DFT results

With DFT (r2SCAN), we obtain for NbW3Be8 (P3m1) a conventional cell volume of 128.3 Å³ and a number of formula units Z of 1.

With r²SCAN+rVV10, we obtain for SrS4O13 (C2/c) a conventional cell volume (72 atoms) of 1028 Å³.